Computed values

TaNb2WO8 in Cmm2 by r2SCAN meta-GGA => conventional cell volume (Z = 2) 280.1 Å³
Ag2ZnGeH8 in #156 by PET-MAD-S 1.6 (machine-learned potential) => conventional cell volume (Z = 1) 163.7 Å³